r2SCANh predicts that Ba3O12SrTi4 (I4mm) has a unit cell volume of 504.4 Å³, a number of atoms in the cell of 40 and a volume per atom of 12.61 Å³.
DFT (PBEsol) gives MoN2Nb (P-6) a volume of the unit cell of 130.7 Å³ and a number of atoms in the cell of 12.
PBEsol+D3(BJ) predicts that AlIn2GaAs3P (Cm) has a volume of the conventional unit cell of 384.3 Å³ and a number of formula units Z of 2.
r2SCAN+rVV10 gives Au2CaSrZn (Imm2) a unit cell volume of 240.7 Å³ and a number of formula units Z of 2.
r2SCAN meta-GGA predicts that Ba15GdO40Sc16 (Pm) has a cell volume (Z = 1) of 1119 Å³.
HSE06 hybrid DFT predicts that Zr3Ru2NiGa3 (P-62m) has a cell volume (9 atoms) of 147.1 Å³.
r2SCAN+rVV10 predicts that Ag3F7Mn (Cm) has a unit-cell volume (Z = 2) of 292.2 Å³ and a volume per atom of 13.28 Å³.
r2SCAN+rVV10 predicts that HgO2Tl2 (I4/mmm) has a unit cell volume (10 atoms) of 209.8 Å³.
SevenNet-l3i5 (machine-learned potential) gives AlGa2N4Sb (P-42m) a conventional cell volume (Z = 1) of 104.3 Å³.
DFT (PBEsol) predicts that GeSiO4 (C2221) has a conventional cell volume of 349.1 Å³, a number of formula units Z of 4 and a volume per atom of 14.55 Å³.
PBE+D3(BJ) predicts that MgO2Zn (Pmma) has a cell volume of 90.46 Å³ and a number of formula units Z of 2.
DFT (PBEsol) predicts that AsPb5 (R32) has a volume of the unit cell (hexagonal axes, 18 atoms) of 500.8 Å³.
DFT (PBE) gives Er (P63/mmc) a conventional cell volume (2 atoms) of 61.78 Å³.
GFN1-xTB (tight binding) predicts that C5Ti8 (R-3m) has a unit cell volume (hexagonal axes, Z = 3) of 461.7 Å³ and a volume per atom of 11.84 Å³.
PBE0 gives BaMn2Sb2 (I4/mmm) a conventional cell volume (Z = 2) of 289.0 Å³ and a volume per atom of 28.90 Å³.
vdW-DF gives PtOS (P3m1) a unit cell volume of 47.01 Å³ and a number of formula units Z of 1.